DFT results

| Crystal | Symmetry | Method | Onset of direct absorption at 1 per μm [eV] | Calculated onset above band gap [eV] | Onset of direct absorption at 10 per μm [eV] | Direct absorption at 589 nm [per μm] | Efficiency of an ideal solar cell 0.5 μm thick by direct absorption [%] |
|---|---|---|---|---|---|---|---|
| monoclinic Ag$_{3}$(AsF$_{6}$)Br$_{2}$ | C2/m | r2SCAN shifted to the HSE06 gap | 4.13 | 1.17 | 4.89 | 0.00 | 0.7 |
| rhombohedral Li$_{3}$CmS$_{3}$ | R$\bar{3}$ | r2SCAN shifted to the HSE06 gap | 4.23 | 0.29 | 4.32 | 0.00 | 0.0 |
| orthorhombic Cr$_{2}$SnTeO$_{8}$ | Cmmm | r2SCAN+U shifted to the HSE06 gap | 3.92 | 1.16 | 4.86 | 0.00 | 0.7 |
| zircon-type YbAsO$_{4}$ | - | r2SCAN shifted to the HSE06 gap | 5.07 | 0.05 | 5.99 | 0.00 | 0.0 |
| orthorhombic NH$_{4}$TiOF$_{3}$ | Pma2 | r2SCAN+rVV10 shifted to the HSE06 gap | 4.57 | 0.01 | 4.57 | 0.00 | 0.0 |
| RaH2 | P63/mmc | r2SCAN shifted to the HSE06 gap with spin–orbit coupling | 3.72 | 0.93 | 4.19 | 0.00 | 0.4 |
| tetragonal LiGeBO$_{4}$ | I$\bar{4}$ | r2SCAN shifted to the HSE06 gap | 7.09 | 0.30 | 7.54 | 0.00 | 0.0 |
| orthorhombic CaAlPO | Pmc2$_{1}$ | r2SCAN shifted to the HSE06 gap | 3.29 | 0.35 | 3.80 | 0.00 | 2.0 |
| rhombohedral RbLaSe$_{2}$ | R$\bar{3}$m | r2SCAN+rVV10 shifted to the HSE06 gap | 3.38 | 0.38 | 3.48 | 0.00 | 1.5 |
| C12H11N3O7 | P-1 | r2SCAN+rVV10 shifted to the HSE06 gap | 3.43 | 0.35 | 3.73 | 0.00 | 1.7 |
| triclinic C$_{11}$H$_{15}$NO$_{7}$S$_{2}$V | P$\bar{1}$ | r2SCAN+rVV10 shifted to the HSE06 gap | 3.64 | 0.05 | 3.99 | 0.00 | 0.5 |
| rhombohedral Na$_{3}$TaSeS$_{3}$ | R3m | r2SCAN+rVV10 shifted to the HSE06 gap | 4.16 | 0.10 | 4.17 | 0.00 | 0.0 |